ScIr2Ga [Fm-3m] / r2SCAN / interband ε2 (3 eV) 11 / interband ε2 (5 eV) 16
film of cubic AuZn(110) on fcc rhodium(110) / r2SCAN+rVV10 / work of separation 3.81 J/m² / shortest distance across 2.61 Å / contact potential 0.424 eV
KLaGeS4 [P21, No. 4] / r2SCAN+rVV10 / vibrational free energy (50 K) 34 meV/atom / vibrational free energy (100 K) 30 meV/atom / vibrational free energy (200 K) 11 meV/atom / vibrational free energy (298 K) -19 meV/atom / vibrational free energy (600 K) -152 meV/atom / vibrational free energy (1000 K) -388 meV/atom
perovskite LaLuO3, substitutional fluorine impurity at the oxygen site, site 4c at 0.45 0.25 0.62 / r2SCAN with HSE06 band edges (remark: further charges may be stable) / zero phonon line (hole capture at charge -1) 5.02 eV / relaxation energy (hole capture at charge -1) 1.17 eV / mean phonon energy (hole capture at charge -1) 37 meV / lower bound on the Huang Rhys factor (hole capture at charge -1) 31.9 / classical barrier to nonradiative capture (hole capture at charge -1) 3.18 eV / emission peak if radiative (hole capture at charge -1) 3.85 eV
FeCoSi2 [P21, No. 4] / r2SCAN / bulk modulus 233 GPa
sphalerite (ZnS), holes / r2SCAN + SOC / Seebeck coefficient at 900 K (doping 1e+18 per cm³) 740 μV/K / Seebeck coefficient at 900 K (doping 1e+19 per cm³) 542 μV/K / Seebeck coefficient at 900 K (doping 1e+20 per cm³) 345 μV/K / Seebeck coefficient at 900 K (doping 1e+21 per cm³) 162 μV/K
double perovskite La2FeCrO6 [P21/c, No. 14] / r2SCAN+U / rms displacement along one axis at 0 K (La) 0.033 Å / rms displacement along one axis at 0 K (Fe) 0.037 Å / rms displacement along one axis at 0 K (Cr) 0.035 Å / rms displacement along one axis at 0 K (O) 0.057 Å
Rb2AgHgCl6 [P21/c] / r2SCAN+rVV10 / mean Bader charge (Rb) 0.88 e / mean Bader charge (Ag) 0.83 e / mean Bader charge (Hg) 0.92 e / mean Bader charge (Cl) -0.59 e
IrTaO4 [P-421m, No. 113] / HSE06 / calculated least direct gap 2.74 eV
NaTaS2 [P63/mmc, No. 194], (0001) facet / r2SCAN (remark: may be polar) / surface energy 1.09 J/m2
BiCdO2At [P21/m, No. 11] / r2SCAN+rVV10 / distance to the next valence band 0.13 eV
C2F3N [Cmc21], at 3 GPa / HSE06+D3 / electron effective mass 1.87 m_e
InGa2Sb3 [C2221] / SOGGA11-X / calculated smallest direct gap 1.748 eV
TiNbAlN [P-6m2] / MS2 / calculated band gap 0.00 eV
RbAuTe2 [P4/mbm, No. 127] / HSE06 / calculated least direct gap 1.70 eV / calculated band gap with spin-orbit coupling 1.03 eV
CuCd2GaTe4 [I-42m] / r2SCAN / shear modulus 19 GPa / Young's modulus 50 GPa
Zr3PdZn2 [P4/mmm, No. 123] / r2SCAN / mean Bader basin volume (Zr) 16.1 Å³ / mean Bader basin volume (Pd) 22.7 Å³ / mean Bader basin volume (Zn) 19.7 Å³
HfPdIn2 [P4/mmm] / PET-MAD-S 1.6 (machine-learned potential) / elastic constant C44 63.74 GPa / Poisson's ratio (Hill average) 0.326 / longitudinal speed of sound in a polycrystal 3.703 km/s / transverse speed of sound in a polycrystal 1.882 km/s / elastic Debye temperature 233.9 K
Sc2CrCo9 [P4/mmm, No. 123] / PET-OMat-S (machine-learned potential) / lowest optical phonon at the zone centre (negative if imaginary) 85.68 cm⁻¹
MgBeZn2S4 [R3m, No. 160] / PET-OMat-S (machine-learned potential) / shear modulus (Hill average) 31.42 GPa / Young's modulus (Hill average) 81.70 GPa / elastic constant C11 113.2 GPa / elastic constant C12 45.47 GPa / elastic constant C13 39.40 GPa / elastic constant C33 139.3 GPa
CH4N3Rb [Pnma, No. 62], holes / HSE06 + SOC / Seebeck coefficient at 300 K (doping 1e+18 per cm³) 616 μV/K / Seebeck coefficient at 300 K (doping 1e+19 per cm³) 418 μV/K / Seebeck coefficient at 300 K (doping 1e+20 per cm³) 226 μV/K / Seebeck coefficient at 300 K (doping 1e+21 per cm³) 80 μV/K
Pb2MgTeO6 [R-3, No. 148] / r2SCAN / energy above hull 2 meV/atom / cohesive energy 4.28 eV/atom / density 8.61 g/cm³ / formation energy with spin-orbit coupling -1.542 eV/atom
BeZn3Te4 [R3m, No. 160] / PBEsol / volume 26.4 Å³/atom
MoMnIr2 [P4/mmm, No. 123] / r2SCAN / magnetisation 0.29 T / spin polarisation at Fermi level -13 %
Dy2Al3Si2 [C2/m, No. 12] / r2SCAN / shear modulus 72.4 GPa / Young's modulus 173 GPa / Poisson ratio 0.19 / density 5.81 g/cm³ / hydrostatic bulk modulus 93.8 GPa / universal anisotropy index 0.19
film of rhombohedral Ge4As2Te7(0001) on palmierite-type strontium orthovanadate (0001) / r2SCAN+rVV10 / work of separation 0.307 J/m² / shortest distance across 3.33 Å / interface dipole 0.748 eV
Y3Mg3Pt2Au [P-62m, No. 189] / r2SCAN / unscreened plasma energy of free electrons 3.63 eV / least unscreened plasma energy over polarisations 2.77 eV / lowest plasmon 12.27 eV / plasmonic quality −ε1/ε2 at 633 nm 0.09 / sunlight absorbed by an opaque piece 36 % / daylight through a 10 nm film 24 %
La3Mg4Y [P4/mmm] / WC / shear modulus (Hill average) 23.20 GPa / Young's modulus (Hill average) 58.36 GPa / elastic constant C11 52.69 GPa / elastic constant C12 34.34 GPa / elastic constant C13 33.70 GPa / elastic constant C33 52.64 GPa
As2Se3 [P-1, No. 2], substitutional tin impurity at the arsenic site, site 2i at 0.06 0.13 0.16 / r2SCAN+rVV10 with HSE06 band edges / unpaired electrons (charge 0) 1 / unpaired electrons (charge -1) 0.00
BaZnIn [C2/m] / optB88-vdW / calculated band gap 0.00 eV
InAl2F9 [P321, No. 150], at 300 K / r2SCAN / frequency below which heat is carried (50%) 63 cm-1 / frequency below which heat is carried (90%) 308 cm-1
SrSc2(SeO3)4 [P-1, No. 2], missing oxygen atom, site 2i at 0.15 0.65 0.9 / r2SCAN with HSE06 band edges (remark: further charges may be stable) / unpaired electrons (charge +2) 0.00 / unpaired electrons (charge +1) 1 / unpaired electrons (charge 0) 0.00